compound	symmetry	theory	result
monoclinic AgSnGeTe$_{3}$	P2$_{1}$/m	r²SCAN+rVV10	states at the Fermi level per eV per atom of its element (Ag 4d) 0.043; states at the Fermi level per eV per atom of its element (Sn 5s) 0.14; states at the Fermi level per eV per atom of its element (Sn 5p) 0.10; states at the Fermi level per eV per atom of its element (Ge 4s) 0.17; states at the Fermi level per eV per atom of its element (Ge 4p) 0.093; states at the Fermi level per eV per atom of its element (Te 5s) 0.008
tetragonal Ta$_{2}$NiAu	P4mm	r2SCAN	states at Fermi level with spin-orbit coupling 0.63 per eV per atom
monoclinic ScZr$_{3}$Zn$_{6}$	P2$_{1}$/m	r2SCAN	plasma frequency 2.00 eV; rms Fermi velocity 2.22 ×10⁵ m/s; resistivity times mean free path 30.4 ×10⁻¹⁶ Ω m²; lowest plasma frequency 1.77 eV; highest plasma frequency 2.30 eV; resistivity times mean free path along best axis 23.7 ×10⁻¹⁶ Ω m²
tetragonal Pd$_{5}$InAs	P4/mmm	r2SCAN	electron phonon coupling lambda 0.11; three lowest branches share of lambda 31 %; superconducting temperature 0.00 K; superconducting temperature anisotropic 0.00 K; Sommerfeld coefficient with phonon enhancement 2.7 mJ/(K² mol of formula units); states of both spins at Fermi level 0.15 per eV per atom